Task: estimate the r²SCAN result for Mn2Co in P-3m1 (remark: other calculations of this phase find no net moment).
Answer: magnetic moment 8.28 μB per formula unit

Q: What does r²SCAN give for RhW23N48 in C222 (remark: the magnetic order is undecided)?
A: The magnetic moment per formula unit is 0.94 μB.

Task: estimate the r²SCAN result for CoThN2 in P4/mmm.
Answer: net moment 0.00 μB/formula unit

Q: What does r²SCAN give for CoBe5 in F-43m (remark: the magnetic order is undecided)?
A: The net magnetic moment is 0.14 μB per formula unit.

Task: estimate the r²SCAN result for Ti8CoOs3 in P4/mmm (remark: the magnetic order is undecided).
Answer: magnetic moment 0.00 μB per formula unit

Task: estimate the HSE result for Zn2Si2BiAs3 in C2.
Answer: total magnetic moment 0.00 μB per formula unit

Task: estimate the r²SCAN result for Ba3SrMg2 in P4mm.
Answer: total magnetic moment 0.00 μB per formula unit

Q: What does r²SCAN give for V4Pt5Ge5 in I-4?
A: The net moment is 0.00 μB/formula unit.

Q: What does rev-vdW-DF2 give for VMo2PtSe8 in P2/m (remark: another spin order may be lower)?
A: The magnetic moment is 1.23 μB/formula unit.

Task: estimate the r²SCAN result for Ni4SnGeO8 in F-43m.
Answer: magnetic moment 0.00 μB per formula unit

Q: What does vdW-DF-cx give for Rb2PtSe2 in Immm?
A: The magnetic moment is 0.00 μB/formula unit.

Task: estimate the r²SCAN result for phenacite-type LiZnAsO4.
Answer: net magnetisation 0.00 μB per formula unit